Simulation summary

With r²SCAN, we obtain for half-Heusler LiInSn a bulk modulus of 40 GPa.

Calculations on tetragonal Y2MnGaC in P4/mmm with r²SCAN yield an electrons per atom (filled shells, Ga 4p) of 2.5, a band centre from the Fermi level (filled shells, Ga 4p) of -1.68 eV, an electrons per atom (filled shells, C 2p) of 3.5 and a band centre from the Fermi level (filled shells, C 2p) of -2.84 eV.

Calculations on tetragonal BaPd2InSn in P4/nmm with r²SCAN yield a plasma frequency of 4.23 eV, a rms Fermi velocity of 5.16 ×10⁵ m/s, a resistivity times mean free path of 15.2 ×10⁻¹⁶ Ω m², a lowest plasma frequency of 3.44 eV, a highest plasma frequency of 4.57 eV and a resistivity times mean free path along best axis of 12.4 ×10⁻¹⁶ Ω m².

With r²SCAN, we obtain for rhombohedral YZr3Al8 in R3m a magnetisation of 0.023 T and a spin polarisation at Fermi level of 25 %.

Experimentally, SrO (Fm-3m) has a band gap of 5.8 eV. With HSE, we obtain for rock-salt SrO in Fm-3m a theoretical band gap of 4.79 eV.

Calculations on orthorhombic Mg2Cd3S3Se2 in Imm2 with r²SCAN yield a theoretical band gap of 1.88 eV.

With r²SCAN, we obtain for monoclinic CaAu6In5 in C2/m an absorption of a small sphere in water (400 to 700 nm) of 14 μm²/μm³ and an absorption of a small sphere in water (700 to 1350 nm) of 2.5 μm²/μm³.

Calculations on Li on Mg's site in CaMg3SiN4 in I41/a (site 16f at 0.02 0.09 0.06, in the growth that favours it most) with r2SCAN with HSE06 band edges (remark: further charges may be stable) yield a formation energy with Fermi level in mid gap of 0.45 eV.

With r²SCAN, we obtain for SrGa2P2 in P63/mmc a hole mass (in the ab plane) of 0.39 m_e and a hole mass (along c) of 0.088 m_e.

With r2SCAN+rVV10, we obtain for hexagonal MoSeS in P-6m2 (at 300 K) a median speed (heat carriers along the best direction) of 2.9 km/s and a median lifetime (heat carriers along the best direction) of 34 ps.

Calculations on tetragonal Pt9Al2Sb in P4/mmm with r²SCAN yield a plasma frequency of 2.39 eV, a rms Fermi velocity of 2.75 ×10⁵ m/s, a resistivity times mean free path of 25.7 ×10⁻¹⁶ Ω m², a lowest plasma frequency of 2.03 eV, a highest plasma frequency of 2.56 eV and a resistivity times mean free path along best axis of 23.5 ×10⁻¹⁶ Ω m².

With r²SCAN, we obtain for Rh2AuAl3 in P4/mmm a plasma frequency of 5.62 eV, a rms Fermi velocity of 8.10 ×10⁵ m/s, a resistivity times mean free path of 13.6 ×10⁻¹⁶ Ω m², a lowest plasma frequency of 5.44 eV, a highest plasma frequency of 5.95 eV and a resistivity times mean free path along best axis of 12.4 ×10⁻¹⁶ Ω m².